DFT results

| Compound | Space group | Method | Remark | Result |
|---|---|---|---|---|
| Sc3AlO | Pm-3m, #221 | DFT-r2SCAN | metallic, and in good metals electrons carry most of the heat | electronic thermal conductivity by Wiedemann Franz at 300 K 23 W/(m K); bulk over shear modulus 1.55; longitudinal sound speed 7.58 km/s; transverse sound speed 4.46 km/s; mean sound speed 4.95 km/s; Debye temperature 576 K; minimum lattice thermal conductivity 1.4 W/(m K) |
| L12 MnNi3 | Pm-3m, #221 | DFT-r2SCAN | metallic, and in good metals electrons carry most of the heat | electronic thermal conductivity by Wiedemann Franz at 300 K (PBEsol) 130 W/(m K); bulk over shear modulus 1.89; longitudinal sound speed 6.14 km/s; transverse sound speed 3.42 km/s; mean sound speed 3.81 km/s; Debye temperature 507 K; minimum lattice thermal conductivity 1.4 W/(m K) |